First-principles data

[r²SCAN] WO3 (Fd-3m): total magnetic moment = 0.00 μB per formula unit
[r²SCAN] aurihydrargyrumite (Au6Hg5): total spin moment = 0.00 μB per formula unit
[r²SCAN] BaAl3Si (I4mm, no. 107): magnetic moment = 0.00 μB/formula unit
[r²SCAN] Cu3In (P6_3/mmc, no. 194): total magnetic moment = 0.00 μB per formula unit